Simulation summary

Crystal  Symmetry  Theory  Remark  Energy released on O₂ uptake [eV per molecule]
K₂ZnSb₂Te₅  #11  HSEsol  the crystal is unstable  4.32